Computed values

AgCu3O2 (I4132) (temperature: 300) was studied in Boltzmann equation in r2SCAN+U, where its r2SCAN+U BTE lattice thermal conductivity κ_lat at 300 K, averaged over x, y and z equals 1.54 W m⁻¹ K⁻¹, its lattice thermal conductivity along the least conductive direction at 300 K (BTE, r2SCAN+U) equals 1.54 W m⁻¹ K⁻¹, its ratio of κph along the most conductive direction to that along the least conductive (300 K, Boltzmann equation, r²SCAN+U) equals 1.00, its mean relative phonon linewidth at 300 K (BTE, r2SCAN+U) equals 5.35 % and its relative contribution of phonon coherences to the lattice thermal conductivity at 300 K (BTE, r2SCAN+U) equals 27.24 %.